Computed values

FeNbGe (Amm2) by r²SCAN → bulk modulus 173 GPa